DFT-r2SCAN run on Sn3C5 (P-43m) finished: unit cell volume (8 atoms) = 103.8 Å³
r²SCAN+rVV10 run on Ba3Rh (C2/m) finished: unit cell volume (Z = 4) = 761.0 Å³, volume per atom = 47.56 Å³
DFT-PBE run on K2TiTeO6 (Fm-3m) finished: unit cell volume (Z = 4) = 494.4 Å³
DFT-PBE run on VNbC2 (R-3m) finished: unit cell volume (hexagonal axes, 12 atoms) = 121.9 Å³
DFT-PBEsol run on Na2Co2TeO6 (C2/m) (remark: doubtful: the cells may differ in a second way, such as a distortion that only some of them made, so their differences needn't come from the stated change) finished: unit cell volume (22 atoms) = 259.0 Å³
HSE06+D3 run on Cd3ZnTe4 (I-42m) finished: unit cell volume = 509.6 Å³, number of formula units Z = 2
PET-OMat-S+D3(BJ) (machine-learned potential) run on YSc4AlN6 (C2/m) finished: unit cell volume = 273.4 Å³, number of formula units Z = 2
DFT-r2SCAN run on Li2CuP2 (I-4m2) finished: unit cell volume (Z = 2) = 143.9 Å³
SevenNet-0 (machine-learned potential) run on SiC (Cm) finished: unit cell volume = 168.7 Å³, number of atoms in the cell = 16
DFT-r2SCAN run on LaY5Ni4Au4 (P1) finished: unit cell volume (Z = 1) = 300.5 Å³, volume per atom = 21.47 Å³
optB88-vdW run on GeBi2Sb2Te7 (P3m1) finished: unit cell volume (12 atoms) = 414.0 Å³
DFT-PBEsol run on NiSn (P63/mmc) finished: unit cell volume = 67.05 Å³, number of atoms in the cell = 4, volume per atom = 16.76 Å³